DFT-r2SCAN predicts that K₃TaO₄ (Pmn2₁, orthorhombic) has a ρ_calc of 3.48 g/cm3, a formation energy ΔE_cp relative to the most competing phases of 23 meV/atom and a cohesive energy per atom of 5.17 eV per atom.
r²SCAN+rVV10 gives CaEuAu₂Sb₂ (P3m1, trigonal) an abs(m_spin) on Eu (SOC) of 6.84 μB and a total spin magnetic moment with spin-orbit coupling of 6.97 μB per formula unit.
DFT-HSE06 predicts that V₆CN₂ (P312, trigonal) (fixed Ta₆CN₂ cell) has an electronic density of states near the Fermi level (within about 0.2 eV) of 0.436 states/eV per atom.
DFT-r2SCAN gives Li2YInS4 (P2/m) an average QTAIM charge of Li of 0.91 e, an average QTAIM charge of Y of 2.03 e, an average QTAIM charge of In of 1.45 e and an average QTAIM charge of S of -1.33 e.
DFT-r2SCAN gives Sr₂MgPt₄Ga₃ (P4̄m2, tetragonal) a principal EFG component V_zz at the Sr site of 2.36 ×10²¹ V/m², a η_Q(Sr) of 0.71, a magnitude of C_Q(Sr) of 17.4 MHz, a highest-frequency Sr NQR line of 2.78 MHz, a principal EFG component V_zz at the Mg site of 0.38 ×10²¹ V/m² and a η_Q(Mg) of 0.00.
DFT-r2SCAN gives TiRhZn₂ (Pmmn, orthorhombic) a reflectance at 450 nm of 52 %, a reflectance at 550 nm of 53 %, a reflectance at 633 nm of 56 % and a reflectance at 650 nm of 58 %.
r²SCAN+rVV10 predicts that amorphous Sn₂₃.₂W₆In₂.₅O₆₈.₃ (remark: a learned potential made the glass) has a mean Born effective charge (BEC) on indium atoms of 3.52 e, a mean Born effective charge (BEC) on oxygen atoms of -2.00 e, a mean Born effective charge (BEC) on tin atoms of 4.17 e and a mean Born effective charge (BEC) on tungsten atoms of 5.22 e.
Experimentally, Al2O3 (R-3c) has a thermal conductivity of 0.29 W/(cm K) (ceramic, sintered). DFT-r2SCAN gives Al2O3 (Pbcn) (at 300 K) a phonon thermal conductivity (κ_ph) of 21 W/(m·K), a phonon thermal conductivity of the isotopically pure crystal of 21 W/(m·K), a phonon thermal conductivity for a grain size of 100 nm of 14 W/(m·K), a thermal diffusivity due to phonons of 6.5 mm²/s, a C_V/V of 3.19 MJ/(m³ K) and a heat-capacity-weighted mean anharmonic linewidth relative to frequency (%) of 0.87.
DFT-PBEsol gives Cd₆SeTe₅ (Pmm2, orthorhombic) (remark: without LO-TO splitting) a maximum zone-center phonon frequency (no LO-TO splitting) of 179 cm-1.
DFT-r2SCAN predicts that Mg₄CuZn (I422, tetragonal) has an elastic modulus c11 of 70.0 GPa, an elastic modulus c12 of 63.8 GPa, an elastic modulus c13 of 35.8 GPa, an elastic modulus c33 of 96.7 GPa, an elastic modulus c44 of 37.4 GPa and an elastic modulus c66 of 39.6 GPa.
DFT-PBEsol gives CuAl₂AsS₂ (I4̄m2, tetragonal) (fixed CuAl₂AsSe₂ cell) a lowest ω_opt(Γ) (< 0 if imaginary) of 71.19 cm-1.
HSE06+SOC gives electron transport in LaY₃S₆ (P2₁/m, monoclinic) a thermopower at 600 K for a doping level of 1e+18 cm⁻³ of -541 μV/K, a thermopower at 600 K for a doping level of 1e+19 cm⁻³ of -344 μV/K, a thermopower at 600 K for a doping level of 1e+20 cm⁻³ of -158 μV/K and a thermopower at 600 K for a doping level of 1e+21 cm⁻³ of -36 μV/K.
PET-MAD-S 1.6 (machine-learned potential) predicts that YTlSSe (P6̄m2, hexagonal) has a lowest ω_opt(Γ) (< 0 if imaginary) of 31.42 cm-1.
PBEsol+D3(BJ) predicts that AlGaSi₂O₆ (P31m, trigonal) has a conduction-band effective mass of 1.15 m_0.
r²SCAN+rVV10 gives La₃PSe₂ (C2/c, monoclinic) a wavelength at the reflectance minimum of 660 nm and a dip reflectivity R_dip of 7 %.
DFT-r2SCAN gives a neutral Pt vacancy in L10 NiPt (Pt-rich limit) an energy of formation with atoms fixed at their unrelaxed positions of 2.03 eV.
r²SCAN+rVV10 gives a Fe₄N(110)/SnTe(110) stack (remark: this method failed a lab check: work of separation) an interfacial work of separation of 2.33 J/m^2.
MACE-MPA-0 (machine-learned potential) gives CdPtAu₆ (I4/mmm, tetragonal) (remark: without LO-TO splitting) a maximum zone-center phonon frequency (no LO-TO splitting) of 140 cm-1.
r²SCAN+U gives CuIn₂GeO₆ (P1, triclinic) an AFM–PM transition temperature T_N of 3.7 K, a mean-field estimate of the ordering temperature of 4.8 K, a Curie–Weiss θ of -0.59 K, a bandwidth of spin-wave excitations of 3.2 meV, a largest spin-wave velocity of 1.2 km s⁻¹ and a min. magnon speed of 0.53 km s⁻¹.
DFT-r2SCAN predicts that Cr2MnFe (Pmmm) has an imaginary part of the dielectric constant due to interband transitions at 0.5 eV of 29, an imaginary part of the dielectric constant due to interband transitions at 0.75 eV of 26, an imaginary part of the dielectric constant due to interband transitions at 1 eV of 20, an imaginary part of the dielectric constant due to interband transitions at 1.25 eV of 20, an imaginary part of the dielectric constant due to interband transitions at 1.5 eV of 21 and an imaginary part of the dielectric constant due to interband transitions at 2 eV of 24.
DFT-r2SCAN predicts that Na4Tl3InO8 (R-3m) has a nearest-neighbour bond length d(In–O) of 2.22 Å, a nearest-neighbour bond length d(Tl–O) of 2.29 Å and a nearest-neighbour bond length d(Na–O) of 2.43 Å.
r²SCAN with HSE06 band edges gives a Tm substitutional on Ag in AgZn₂InS₄ (I4̄2m, tetragonal) (in the growth limit that most favours this defect) (remark: further charges may be stable) an energy of defect formation with the Fermi level at the gap centre of 1.79 eV.
DFT-HSE06 predicts that La₂Ag₂SnSi (P3m1, trigonal) has a calculated band gap with SOC of 0.00 eV.
DFT-r2SCAN predicts that In₄Ga₂Bi (Cmmm, orthorhombic) has an enthalpy of formation of 0.06 eV per atom.